DFT results

Sr16Mn8O29 [P1] was studied in r2SCAN+U, where its average Bader volume per Sr atom equals 16.3 Å^3, its average Bader volume per Mn atom equals 8.6 Å^3 and its average Bader volume per O atom equals 13.9 Å^3.